DFT results

| Crystal | Space group | Functional | Remark | Result |
|---|---|---|---|---|
| AuAg | P4/mmm | PET-OMAD-S (machine-learned potential) | - | conventional cell volume (Z = 1) 33.51 Å³ |
| tetragonal CdMnSn | P4/nmm, tetragonal | rVV10 | not the ground state | conventional cell volume 128.2 Å³; number of atoms in the cell 6; volume per atom 21.36 Å³ |
| chalcopyrite MgSiN2 | - | PET-MAD-S 1.6 (machine-learned potential) | - | conventional cell volume 169.1 Å³; number of atoms in the cell 16 |
| monoclinic W2AlInSe8 | Cm, monoclinic | PET-OMAD-S (machine-learned potential) | - | conventional cell volume 526.4 Å³; number of formula units Z 2 |
| RbPd2Se3 | P-3m1 | r²SCAN+rVV10 | - | conventional cell volume 315.1 Å³; number of formula units Z 2 |
| ScVO3 | Pnma | r2SCAN | - | conventional cell volume (Z = 4) 205.0 Å³; volume per atom 10.25 Å³ |
| tetragonal Cu7Se4 | I41/amd, tetragonal | r2SCAN | - | conventional cell volume (Z = 4) 733.5 Å³ |
| monoclinic TaTiP2 | Pc, monoclinic | PET-OMat-S (machine-learned potential) | - | conventional cell volume (8 atoms) 125.8 Å³ |